Compound	Space group	Case	Functional	Remark	Result
LaSb$_{3}$Te$_{6}$	P2$_{1}$/m, monoclinic	Sb$_\text{i}$	r2SCAN+rVV10 with HSE06 band edges	further charges may be stable	transition level (3+/1+) above E$_{v}$ 0.32 eV; transition level (3+/1+) below E$_{c}$ 0.51 eV
AsGeIr$_{2}$	Pmc2$_{1}$, orthorhombic	-	DFT (r2SCAN)	-	Ir 5d partial density of states at the Fermi level per eV per Ir atom 0.19; Ge 4s partial density of states at the Fermi level per eV per Ge atom 0.020; Ge 4p partial density of states at the Fermi level per eV per Ge atom 0.095; As 4s partial density of states at the Fermi level per eV per As atom 0.027; As 4p partial density of states at the Fermi level per eV per As atom 0.093
Mn3Al9Si	P63/mmc	at 300 K	DFT (r2SCAN)	-	median heat-carrier MFP 28 nm; median phonon group velocity (heat-carrying modes) 4.1 km s⁻¹; median τ$_{ph}$ (heat carriers) 6.3 ps
Ba$_{4}$C$_{2}$CuLiO$_{10}$	I$\bar{4}$2m, tetragonal	under uniaxial strain of +1.5% in the [100] direction	hybrid DFT (HSE06)	-	lowest q = 0 optical phonon frequency ν$_{opt}$ (minus sign if imaginary) -58.61 cm^-1
MgScYZn	P4mm, tetragonal	-	DFT (r2SCAN)	-	principal component of the electric field gradient at the yttrium site -2.17 ×10²¹ V/m²; EFG asymmetry parameter η at the Y site 0.00; principal component of the electric field gradient at the scandium site 1.21 ×10²¹ V/m²; EFG asymmetry parameter η at the Sc site 0.00; absolute value of the nuclear quadrupole coupling constant of scandium 6.44 MHz; highest zero-field quadrupole resonance frequency of the Sc nuclei 1.38 MHz
CuAlTeSe	Cc	Si on Al's site	r2SCAN with HSE06 band edges	-	ZPL energy for hole capture by the 0 charge state 1.43 eV; reorganization energy for hole capture by the q = 0 defect 0.32 eV; ⟨ħω⟩ (h⁺ capture, initial q = 0) 21 meV; lower-bound estimate of the Huang–Rhys parameter S for hole trapping in charge state 0 14.9; classical activation barrier to radiationless hole capture at a centre of charge 0 0.98 eV; free-to-bound emission peak (radiative hole capture, initial q = 0) 1.12 eV
Au$_{4}$Pd$_{2}$Ti	C2/m, monoclinic	(100) slab, 9.0 Å thick film	mBEEF	-	work function Φ 5.03 eV
At$_{2}$Cl	C2, monoclinic	-	r2SCAN+rVV10	-	electron effective mass 1.00 m0
Na$_{6}$P$_{4}$Pb$_{3}$S$_{16}$	R3m, rhombohedral	-	DFT (r2SCAN)	-	ab-plane hole mass 3.5 m0; c-axis hole effective mass 0.84 m0
As$_{4}$IrLa$_{2}$Pt$_{3}$	P$\bar{4}$m2, tetragonal	-	DFT (r2SCAN)	-	magnitude of the Ir spin magnetic moment with spin-orbit coupling 0.23 μ_B; total spin moment (SOC included) 0.38 μB per formula unit
ordered In$_{0.5}$Ga$_{0.5}$S$_{0.5}$Te$_{0.5}$	P$\bar{3}$m1, trigonal	ε$_{biax}$ = -1.5% in the (0001) plane, all other strains zero	HSEsol	-	calculated VBM–CBM gap 0.34 eV
Zn2SeS	P-4m2	(001) surface, ending in half a plane of Zn over S and, on the other side, ending in half a plane of Zn over Se	DFT (r2SCAN)	-	averaged surface energy E$_{surf}$ 0.68 J m-2; mean direction-averaged surface stress (tensile positive) -0.3 N/m
MnTiO4	I-4m2	-	r2SCAN+U	-	Curie temperature T$_{C}$ 101 K; T$_{MF}$ 174 K; Curie–Weiss θ 174 K; magnon bandwidth W 61 meV; spin-wave exchange stiffness D 47 meV Å²; exchange stiffness coefficient 0.87 pJ/m
CaNiZnAl2	I4mm	on the lattice of SrNiZnAl2	DFT (PBEsol)	-	lowest q = 0 optical phonon frequency ν$_{opt}$ (minus sign if imaginary) 113.1 cm^-1
Cd$_{2}$Ge$_{3}$O$_{8}$	C2/m, monoclinic	-	DFT (r2SCAN)	-	shortest Ge–O bond length 1.86 angstrom; shortest Cd–O bond length 2.21 angstrom
AsHgLi	Fddd, orthorhombic	-	DFT (r2SCAN)	-	c-axis hole effective mass 0.45 m0; effective mass of holes in the b direction 0.78 m0; m$_{h}$* along a 1.0 m0
Al$_{2}$Mg$_{2}$S$_{3}$Te$_{2}$	P$\bar{3}$m1, trigonal	-1.6% (0001) biaxial strain	HSE06+D3	-	calculated minimum direct band gap 3.748 eV; energy difference ΔE with respect to the unstrained lattice 4.729 meV atom⁻¹; mean biaxial stress (tension positive) -1.991 GPa
Dion–Jacobson CsNdO$_{7}$Ta$_{2}$	P4/mmm, tetragonal	-	DFT (r2SCAN)	-	O 2p orbital occupancy per atom 4.9; normalized first moment of the occupied O 2p projected density of states about the VBM -2.44 eV
AgBi$_{3}$Zr$_{5}$	P6$_{3}$/mcm, hexagonal	(10$\bar{1}$0) slab	DFT (r2SCAN)	-	work function Φ 4.02 eV
AlInP$_{2}$(001) [zincblende (100)] with a ZnSe(100) overlayer, fit 4	-	-	r2SCAN+rVV10	not checked against measurements	VBO (ZnSe − AlInP$_{2}$) 0.16 eV; CBO (ZnSe − AlInP$_{2}$) 0.13 eV
AgF$_{6}$Ti	P$\bar{1}$, triclinic	absolute temperature 300 K	DFT (r2SCAN)	-	frequency ω at which the normalized cumulative κ$_{L}$ of 100 nm grains reaches 50% 53 cm^-1; frequency ω at which the normalized cumulative κ$_{L}$ of 100 nm grains reaches 90% 436 cm^-1
AlFe$_{3}$Li$_{4}$O$_{8}$	R$\bar{3}$m, rhombohedral	-	r2SCAN+U	-	electron effective mass 3.00 m0
MgO (magnesium oxide)	Fm$\bar{3}$m, cubic	Na$_\text{Mg}$	hybrid DFT (HSE06)	shallow levels aren't counted	maximum stable defect charge q 0 e; lowest stable charge state -1 e
AgVO$_{3}$·H$_{2}$O	Pnma, orthorhombic	Ag$_\text{i}$, at the allowed chemical potentials that minimize its formation energy	r2SCAN+rVV10 with HSE06 band edges	further charges may be stable	formation energy in the +1 charge state with the Fermi level at the valence band maximum -1.32 eV
BaCu$_{4}$Sn$_{2}$	I4/mcm, tetragonal	-	DFT (r2SCAN)	-	Ba 5d partial density of states at the Fermi level per eV per Ba atom 0.37; Cu 3d partial density of states at the Fermi level per eV per Cu atom 0.12; Sn 5s partial density of states at the Fermi level per eV per Sn atom 0.034; Sn 5p partial density of states at the Fermi level per eV per Sn atom 0.55
CsS$_{3}$Si	P$\bar{1}$, triclinic	-	HISS+SOC	-	Debye temperature from elastic wave velocities 227.8 K
L12 AlPt$_{3}$	-	-	EAM (force field)	-	compression modulus 245 GPa
Sr5Bi3F	I4/mcm	at 300 K	r2SCAN+rVV10	-	frequency ω at which the normalized cumulative κ$_{L}$ of 100 nm grains reaches 50% 36 cm^-1; frequency ω at which the normalized cumulative κ$_{L}$ of 100 nm grains reaches 90% 111 cm^-1
full-Heusler AlMnNi$_{2}$	-	-	DFT (r2SCAN)	-	average on-site force constant of Ni 132 N/m; average on-site force constant of Mn 172 N/m; average on-site force constant of Al 144 N/m
AcNbO$_{4}$	I4$_{1}$/a, tetragonal	-	hybrid DFT (HSE06)	-	volume per atom 15.2 Å3/atom
Mn$_{4}$TaV$_{3}$	Pmmm, orthorhombic	-	DFT (r2SCAN)	-	principal component of the electric field gradient at the tantalum site -3.91 ×10²¹ V/m²; EFG asymmetry parameter η at the Ta site 0.46; absolute value of the nuclear quadrupole coupling constant of tantalum 300 MHz; highest zero-field quadrupole resonance frequency of the Ta nuclei 62.8 MHz
I$_{6}$PaRb$_{2}$	Fm$\bar{3}$m, cubic	-	r2SCAN+rVV10	-	shortest Pa–I bond length 3.02 angstrom; shortest Rb–I bond length 4.17 angstrom